Calculated properties

La2NiRh3Sn4 [#115] by r2SCAN => unscreened Drude plasma energy 4.00 eV, minimum Drude plasma frequency over polarization directions 2.34 eV, lowest plasmon energy 13.42 eV, −ε′/ε″ (633 nm) 0.10, absorptance averaged over the solar spectrum in the opaque limit 42 %, visible light transmission (VLT) through a 10 nm film 35 %
Mg2PbSiAs4 [#82] by r2SCAN => lowest optical phonon frequency at Γ (imaginary shown as negative) 63.85 cm^-1
Y2CuIn [#225] by r2SCAN => real part ε1 of the complex permittivity for 633 nm light 0.90, imaginary part of the dielectric constant at a wavelength of 633 nm 16
Sb2SeTe2 [P-1], sheet, 1 layer by r2SCAN+D3(BJ) => cleavage energy Ecl 0.32 J/m2
Ba2ScUS6 [#14] by r2SCAN+rVV10 shifted to the HSE06 gap => computed onset–gap separation (E_onset − E_gap) 0.51 eV, direct absorption edge (α = 10 μm⁻¹) 3.03 eV, α_dir(589 nm) 0.00 per μm, theoretical maximum power conversion efficiency of a 0.5 μm thick solar cell from direct absorption 5.7 %
CuCrHfS4 [#8] by r2SCAN => nearest-neighbour Cu–S distance 2.20 angstrom, nearest-neighbour Cr–S distance 2.41 angstrom, nearest-neighbour Hf–S distance 2.50 angstrom
BaCuMgTe3 [Cmcm] by r2SCAN+rVV10 => Vzz(Ba) 2.38 ×10²¹ V/m², quadrupole asymmetry parameter for barium 0.57, absolute value of eQV_zz/h at the barium nucleus 13.6 MHz, highest ν_NQR(Ba) 7.15 MHz, Vzz(Cu) 0.91 ×10²¹ V/m², quadrupole asymmetry parameter for copper 0.02
CsRbZnSn [#11] by r2SCAN shifted to the HSE06 gap => long-wavelength refractive index 3.02, ε∞ 9.13, n(589 nm) 3.84, long-wavelength refractive-index anisotropy 0.631, birefringence Δn at 589 nm 1.250, direct absorption edge (α = 1 μm⁻¹) 0.92 eV
K4PuO6 [#167] by r2SCAN => distance to the convex hull 71 meV per atom, E_coh 4.15 eV per atom, crystallographic density Dx 4.11 g/cm^3, heat of formation with spin-orbit effects included -2.084 eV per atom
AgInSe2 [P3m1] by r2SCAN+rVV10 => real part ε1 of the complex permittivity for 633 nm light 8.0, imaginary part of the dielectric constant at a wavelength of 633 nm 2.0
Sr5ZrTi4O15 [#65] by r2SCAN => distance to the convex hull 22 meV per atom, E_coh 6.50 eV per atom, crystallographic density Dx 5.15 g/cm^3
film of largely disordered NiTa on amorphous Al2O3, with 2 interfacial O atoms per nm² by r2SCAN (remark: a learned potential made the glass) => separated-electrode WF 4.306 eV, W_sep (unrelaxed) 2.927 J/m2
Tl2MgRh3F12 [#166] by r2SCAN => Vzz(Rh) 4.68 ×10²¹ V/m², quadrupole asymmetry parameter for rhodium 0.01
Lu2O2(O2) [#12], oxygen vacancy defect, Wyckoff position 4i (0.4, 0, 0.55), chemical potentials set by the decomposition products by r2SCAN with HSE06 band edges => midgap formation energy 0.59 eV
Sc6Pd5Al [#65], Pd 3d core level, reference: palladium, in space group 225 by r2SCAN => binding energy below the Fermi energy 336.70 eV, core-electron binding energy shift (ΔCEBE) 1.62 eV, ΔBE (initial-state contribution) 1.08 eV, BE shift due to core-hole screening 0.54 eV
CuInAl4Se8 [#5] by r2SCAN => electron effective mass 0.25 m_e